formula & space group & case & experiment & theory & remark & result \\
\hline
thallium bismuth ditelluride & R3̄m & - & density = 8.06 g/cm³ (rhombohedral, experimental density) & r2SCAN+rVV10 & - & D_calc 7.97 g/cm^3; energy relative to competing phases -37 meV per atom; cohesive energy per atom 2.80 eV atom⁻¹ \\
CdPt₃O₆ & Cmmm & - & - & r²SCAN & - & electric field gradient V_zz at Cd -10.1 ×10²¹ V/m²; Cd-site field-gradient asymmetry parameter 0.85 \\
Ta₄NiRh & I422 & - & - & r²SCAN & - & K_0 236 GPa \\
FeAl₂SnO₆ & P1 & - & - & r2SCAN+U & - & electron effective mass at 14° from c* 0.43 mₑ; effective mass of electrons in the plane perpendicular to that direction 0.38 mₑ \\
Hg₃ZnSe₂Te₂ & Amm2 & same cell size and shape as Cd₃ZnSe₂Te₂ & - & r²SCAN & - & frequency of the lowest Γ-point optical mode (negative values denote imaginary frequencies) 10.57 1/cm \\
V₃S₅ & P1̄ & - & - & r²SCAN & - & bare plasma frequency ω_pl 0.74 eV; Fermi velocity v_F (rms) 1.03 ×10⁵ m/s; resistivity–mean free path product (ρλ) 103 ×10⁻¹⁶ Ω m²; ħω_p,min 0.62 eV; ħω_p (max) 0.86 eV; best-axis ρλ 80.0 ×10⁻¹⁶ Ω m² \\
Al₂TeS₅ & P1 & - & - & r2SCAN+rVV10 & - & computed smallest direct gap 0.81 eV \\
Cu6Zn3As4S12 & R3 & (11-20) surface, ending in CuS over CuS and S, from the bulk band edges & - & HSE06 & - & surface electron affinity (EA) 3.98 eV \\
CeAc₃O₆ & R3̄ & - & - & HSE06 & - & computed smallest direct gap 1.87 eV \\
HfAlS2 & R-3m & on the lattice of HfInS2 & - & r²SCAN & - & Poisson's ratio ν_H in the Hill approximation 0.050; polycrystalline longitudinal elastic wave velocity v_l 2.876 km s⁻¹; isotropic aggregate V_S 1.979 km s⁻¹; Debye temperature from elastic constants 220.8 K \\
Pb2O3 & Cmcm & - & - & r2SCAN + SOC & The undoped crystal's own electrons and holes change the coefficient by 10 μV/K or more up to 10¹⁸ per cm³ at 900 K, and the second set's often at heavier doping and lower temperature too. Those values hang on the gap, and on giving electrons and holes the same relaxation time. r2SCAN usually makes a gap too narrow. HSE06 gives these bands a gap of 1.86 eV & intrinsic carrier conc. (T = 900 K) 7.9e+16 per cm³ \\
CaGe₂Te₃ & Immm & - & - & LDA & doubtful & conduction-band effective mass 0.11 mₑ \\
hexagonal AuSn (0001)/cubic AlP (110) & - & - & - & r2SCAN+rVV10 & this method failed a lab check: work of separation & ideal work of separation 1.09 J/m² \\
RbK₂I₂ & P4/nmm & - & - & rev-vdW-DF2 & - & layer exfoliation energy 12.9 meV/Å^2; ionisation energy of a free-standing layer 2.39 eV; net magnetic moment per unit area of a freestanding monolayer 0 μB per nm²; computed E_g(monolayer) − E_g(bulk) 0.00 eV; vacuum level offset ΔE_vac between the two sides of an isolated layer 0.00 eV \\
Sc5Au4Sn & P4/mmm & - & - & r²SCAN & - & distance between the nearest scandium and gold atoms 2.91 angstrom; distance between the nearest scandium and tin atoms 3.12 angstrom \\
IrPd₃Al₄ & P4/mmm & - & - & r²SCAN & - & unscreened Drude plasma energy 6.45 eV; minimum unscreened plasma energy over polarizations 6.34 eV; energy of the lowest-lying plasmon 19.25 eV; Q_LSP (−ε′/ε″) at 633 nm 0.88; absorptance averaged over the solar spectrum in the opaque limit 35 %; luminous transmittance of a 10 nm thick film 54 % \\
Rb₃U₂TiS₆ & C2/m & - & - & HSE06 & - & computed smallest direct gap 0.59 eV \\
C₁₄H₁₂N₂O₄ & P1̄ & ε_biax = +1.6% in the (001) plane & - & HSE06+D3 & doubtful: the cell may not be fully relaxed & computed energy gap 4.19 eV \\
cubic ZnIn2S4 & Fd-3m & - & - & r²SCAN & - & one-dimensional √⟨u²⟩ for S at 0 K 5.0 pm; one-dimensional √⟨u²⟩ for S at 300 K 9.0 pm; one-dimensional √⟨u²⟩ for Zn at 0 K 4.8 pm; one-dimensional √⟨u²⟩ for Zn at 300 K 10.5 pm; one-dimensional √⟨u²⟩ for In at 0 K 4.1 pm; one-dimensional √⟨u²⟩ for In at 300 K 10.2 pm \\
BiCdO₂Cl & P2₁/m & conduction-band electrons & - & HSE06 + SOC & - & peak relaxation-time-normalized power factor at 600 K with S at least 100 μV K⁻¹ in absolute value 18 ×10¹⁰ W/(m K² s) \\
Mg₃Al₂Se₆ & R3 & - & - & r2SCAN+rVV10 and r2SCAN & - & mean LO phonon frequency ω_LO 39 meV \\
CdAt2 & P63mc & - & - & RS-DDH & - & computed energy gap 2.20 eV \\
gallium(III) fluoride & R3̄c & T/K = 300 & - & r²SCAN & - & a-axis lattice thermal conductivity of a single 100 nm grain 7.5 W/m·K; grain-interior phonon thermal conductivity parallel to b at 100 nm grain size 7.5 W/m·K; κ_L along c in a single 100 nm grain 10 W/m·K \\
SrCaAuAl & Amm2 & on the lattice of SrCaAuZn & - & r²SCAN & - & density of states N(E) averaged over approximately E_F ± 0.2 eV 0.792 states/eV per atom; avg. Fermi velocity v_F 4.292 10⁵ m/s; unscreened plasma energy averaged over polarisation directions 4.296 eV; ⟨ρλ⟩ (orientational average) 14.31 10⁻¹⁶ Ω m² \\